According to r2SCAN, Cs<sub>4</sub>AsI [P2<sub>1</sub>/m] has a unit cell volume (12 atoms) of 621.2 Å³. According to MACE-MPA-0 (machine-learned potential), SnSiO<sub>4</sub> [C2] has a volume of the conventional unit cell of 450.1 Å³, a number of formula units Z of 4 and a volume per atom of 18.76 Å³.